formula & symmetry & case & functional & result \\
\hline
monoclinic Ru$_7$Ni$_3$ & #12 & - & SevenNet-l3i5 (machine-learned potential) & volume 13.1 Å³ per atom \\
Y3PdAl3Ge2 & P-62m & - & DFT-r2SCAN & interband ε2 (0.5 eV) 38; interband ε2 (0.75 eV) 11; interband ε2 (1 eV) 13; interband ε2 (1.25 eV) 23; interband ε2 (1.5 eV) 23; interband ε2 (2 eV) 21 \\
β-silver metavanadate & #8 & native vanadium interstitial, chemical potentials set by the host's decomposition products & r2SCAN with HSE06 band edges & formation energy with Fermi level in mid gap 3.85 eV \\
monoclinic CsGeH$_3$ & #11 & - & r2SCAN+rVV10 & bulk modulus 12 GPa \\
cubic Pd$_{16}$S$_7$(110) on top of cubic Nb$_3$Sn(110) & - & - & r2SCAN+rVV10 & work of separation 4.65 J/m²; shortest distance across 2.38 Å; contact potential 1.51 eV \\
GeSb2Te4 & R3m & Ti substituting for Sb (site 1 of 2), 1 in 8 & r2SCAN+rVV10 & calculated gap between filled and empty levels 0.000 eV \\
Zr2FeCu & P4/mmm & - & DFT-r2SCAN & mean Bader charge (Zr) 1.24 e; mean Bader charge (Fe) -1.24 e; mean Bader charge (Cu) -1.24 e \\
rhombohedral K4Y3US8 & R-3m, rhombohedral & - & r2SCAN+rVV10 & distance to the next valence band of its spin 0.00 eV \\
trigonal BaMgZn$_2$Al$_2$ & #164 & - & DFT-r2SCAN & bulk modulus 50 GPa \\
rhombohedral Sc$_2$Ag$_2$C & #166 & - & DFT-r2SCAN & states at the Fermi level 0.40 per eV per atom \\
Rh2ZrSn & Pmmn & 119Sn Mössbauer spectrum & DFT-r2SCAN & isomer shift against CaSnO3 or SnO2 (Sn) 1.37 mm/s; quadrupole splitting (Sn) -0.03 mm/s; field gradient Vzz (Sn) 0.35 ×10²¹ V/m²; field gradient's asymmetry (Sn) 0.53 \\
SrPb2O2Se & P21/m & - & DFT-r2SCAN & vibrational free energy (50 K) 33 meV/atom; vibrational free energy (100 K) 27 meV/atom; vibrational free energy (200 K) 4 meV/atom; vibrational free energy (298 K) -30 meV/atom; vibrational free energy (600 K) -176 meV/atom; vibrational free energy (1000 K) -427 meV/atom \\
orthorhombic ScNbPd$_2$Sn$_2$ & #31 & at T = 600 K & DFT-r2SCAN & lattice thermal conductivity (a) 5.3 W/(m K); lattice thermal conductivity (b) 4.5 W/(m K); lattice thermal conductivity (c) 5.3 W/(m K) \\
Mn4PtB4 & Immm & - & DFT-r2SCAN & density 8.90 g/cm³; energy above competing phases 33 meV/atom; cohesive energy 5.28 eV/atom; states at Fermi level 0.32 per eV per atom \\
monoclinic C$_{14}$H$_{14}$O$_7$Zn & #4 & - & r2SCAN+rVV10 & elastic constant (C46) 0.2 GPa \\
Ga5As3Te3 & Pmm2 & - & DFT-HSE06 & calculated least direct gap 0.36 eV; calculated band gap with spin-orbit coupling 0.33 eV; density 5.42 g/cm³; energy above competing phases 18 meV/atom \\